Simulation summary

Compound & Symmetry & Functional & Formation energy [eV/atom] \\
\hline
F6 Hf1 Mg1 & Fm$\bar{3}$m, No. 225 & r²SCAN+rVV10 & -4.01 \\
Ge1 Ir1 Li1 Sc1 & F$\bar{4}$3m, No. 216 & DFT (PBEsol) & -0.71 \\
N1 Ta1 W1 & P3m1, No. 156 & vdW-DF-cx & -0.59 \\
LiMn3Pt & P212121 & DFT (r2SCAN) & -0.30 \\